Q: What does SevenNet-0 (machine-learned potential) give for tetragonal VZrTiN3 in I4mm?
A: The volume is 10.4 Å³ per atom.